At the r2SCAN meta-GGA level, Hf2Si (I4/mcm) (at 600 K) (remark: metallic, and in good metals electrons carry most of the heat; by r2SCAN, their part is 32 W/(m K) at 300 K; the lattice part leaves out scattering by electrons, so may be too high) shows a lattice contribution to the thermal conductivity parallel to a of 20 W/(m·K), a lattice thermal conductivity along the b axis of 20 W/(m·K) and a κL along c of 22 W/(m·K).

According to r2SCAN meta-GGA, V2CrZn (#123) has a CIE L* of 82, an a* of 2, a CIELAB yellow-blue coordinate b* of 3 and a chroma (C*ab) of 3.

According to r2SCAN meta-GGA, zincblende InP (#216) (remark: signs depend on the cell's orientation) has a second-harmonic generation coefficient d14 of 73.6 pm/V.

According to r2SCAN meta-GGA, the (110) surface of ZnMnS2 (Pna21) has a surface formation energy of 0.53 J m-2.

At the PBEsol+DMFT level, Sc4HfTiIn6 (#139) (biaxially strained by +2.25% in the (001) plane) shows a calculated bandgap of 0.00 eV.

According to PBEsol+DMFT at 600 K with a fixed double counting, Co2AlS4 (Fd-3m) (double counting: fixed, bands: pbesol, kelvin: 600) has a minimum of the magnetic-ion character at the VBM and at the CBM (DMFT, 0 if gapless or if the gap is set by a wide band) of 0.00 %.

According to r2SCAN meta-GGA, Ca2YNbO6 (P21/c) has an atomic volume of 13.1 A^3/atom.

According to r2SCAN meta-GGA, Fe6Al2B (#189) has a B0 of 153 GPa.

According to HSE06 hybrid DFT, Mn on Ga's site in amorphous InGaZnO4 (remark: this method failed its lab check; a learned potential made the glass) has a SD of the (+1/0) level above EV over sites of 0.19 eV.

According to PBE0, the (Si_N–O_i) defect complex in β-Si3N4 (#176) (remark: Si_N–O_i(+3) can rearrange into a lower defect; the host may rearrange around Si_N–O_i(+3); Si_N–O_i(+1) can rearrange into a lower defect; the host may rearrange around Si_N–O_i(+1); Si_N–O_i can rearrange into a lower defect) has a charge-state transition level (+/3+) referenced to the VBM of 1.42 eV.

According to PBEsol+D3(BJ), the (11-20) surface of CdHg3ZnTe5 (R3m) (9.1 Å film) has a surface electron affinity χ of 4.15 eV.

According to r²SCAN+U, MnSnO(PO4) (P-1) has a hole mass 22° off [111] of 5.5 m₀, a hole mass 9° off [10−1] of 7.2 m₀ and an effective mass of holes at 10° to the b-axis of 36 m₀.

At the HISS+SOC level, the Cs2PbBr4 (100) surface (#12) (6.2 Å slab) shows a calculated minimum vertical band gap of 3.935 eV.

At the LAK level, In4AsSb3 (#25) (remark: doubtful: it includes the strain energy of another functional's geometry) shows a ΔEf of -0.33 eV atom⁻¹.

At the r2SCAN meta-GGA level, Y6AlS5 (#12) shows an atomic volume of 22.2 A^3/atom.

At the r2SCAN meta-GGA level, SnGe2C2 (#44) shows a lowest zone-center optical phonon frequency (negative if imaginary) of -706.3 cm^-1.

At the r2SCAN meta-GGA level, Co2GeSi (P21) shows an atomic volume of 11.2 A^3/atom.

At the r²SCAN+rVV10 level, the (010) surface of Bi4(P2Se6)3 (P-1) (ending in Se over Se, Se and Se and, on the other side, ending in Se over P and Se) shows a surface energy averaged over both terminations of 0.42 J m-2 and an average isotropic surface stress (positive = tensile) of 0.0 N/m.

According to DFT (PBEsol), ZrNbC (#129) has a B0 of 203 GPa.

At the DFT-LDA level, Ir3Au (#166) (biaxially strained by +2% in the (0001) plane) (remark: without LO-TO splitting) shows a highest optical phonon frequency at Γ of 209 cm^-1.

According to r²SCAN with HSE06 band edges, K vacancy in K2Na4Be2O5 (P42/mnm) (in the growth that favours it most) (remark: further charges may be stable) has a formation energy at the VBM for charge state 0 of 0.87 eV and a formation energy at the VBM for charge state -1 of 2.27 eV.

According to HSE06 hybrid DFT, RbNiCrF6 (P312) has a calculated bandgap of 5.75 eV.

At the r2SCAN meta-GGA level, Ag6Ga8Sn (#148) shows a CIE L* of 92, an a* of 0.00, a CIELAB yellow-blue coordinate b* of 2 and a chroma (C*ab) of 2.

According to r2SCAN meta-GGA, MnFe2Co2 (P-1) has a total magnetic moment per atom of 2.43 μB/atom.